DFT results

Compound, Space group, Theory, Result
HfTaC, P3m1, DFT-r2SCAN, 5d orbital population per Hf atom (occupied states) 2.9; band center ε_5d − E_F of occupied Hf states -2.41 eV; 5d orbital population per Ta atom (occupied states) 3.8; band center ε_5d − E_F of occupied Ta states -2.55 eV; 2p orbital population per C atom (occupied states) 3.3; band center ε_2p − E_F of occupied C states -3.96 eV
rubidium potassium ruthenium chloride RbKRuCl₆, #149, r²SCAN+rVV10, 4p orbital population per Rb atom (occupied states) 6.0; VBM-referenced center of mass of the occupied Rb 4p partial DOS -9.85 eV; 3p orbital population per K atom (occupied states) 6.0; VBM-referenced center of mass of the occupied K 3p partial DOS -12.32 eV; 4d orbital population per Ru atom (occupied states) 6.2; VBM-referenced center of mass of the occupied Ru 4d partial DOS -3.43 eV
Sr(AsF₆)F, #2, DFT-r2SCAN, 4s orbital population per As atom (occupied states) 0.6; VBM-referenced center of mass of the occupied As 4s partial DOS -9.45 eV; 4p orbital population per As atom (occupied states) 0.9; VBM-referenced center of mass of the occupied As 4p partial DOS -5.72 eV; 2p orbital population per F atom (occupied states) 5.6; VBM-referenced center of mass of the occupied F 2p partial DOS -2.50 eV
Na2BSO4F3, P-1, DFT-r2SCAN, 2p orbital population per B atom (occupied states) 0.9; VBM-referenced center of mass of the occupied B 2p partial DOS -6.34 eV; 3p orbital population per S atom (occupied states) 1.3; VBM-referenced center of mass of the occupied S 3p partial DOS -5.89 eV; 2p orbital population per O atom (occupied states) 4.9; VBM-referenced center of mass of the occupied O 2p partial DOS -2.65 eV
potassium thallium antimonide KTl₂Sb, #63, r²SCAN+rVV10, 3p orbital population per K atom (occupied states) 6.0; band center ε_3p − E_F of occupied K states -15.49 eV; 6s orbital population per Tl atom (occupied states) 1.7; band center ε_6s − E_F of occupied Tl states -6.18 eV; 6p orbital population per Tl atom (occupied states) 1.6; band center ε_6p − E_F of occupied Tl states -3.26 eV
barium chromium zirconium oxide Ba₃CrZr₂O₉, #12, r²SCAN+U, 2p orbital population per O atom (occupied states) 5.1; VBM-referenced center of mass of the occupied O 2p partial DOS -2.16 eV
Sc-Zn-Ga compound Sc₄Zn₂Ga₅, #10, DFT-r2SCAN, 3d orbital population per Sc atom (occupied states) 2.0; band center ε_3d − E_F of occupied Sc states -1.76 eV; 3d orbital population per Zn atom (occupied states) 9.9; band center ε_3d − E_F of occupied Zn states -7.57 eV; 4s orbital population per Ga atom (occupied states) 1.2; band center ε_4s − E_F of occupied Ga states -6.41 eV
RbCu(SeO4)2, C2/m, DFT-r2SCAN, 2p orbital population per O atom (occupied states) 4.8; VBM-referenced center of mass of the occupied O 2p partial DOS -2.33 eV